r2SCAN+rVV10 run on Ag₂BaGeSe₂S₂ [C2] finished: unit-cell volume = 395.8 Å³, number of formula units Z = 2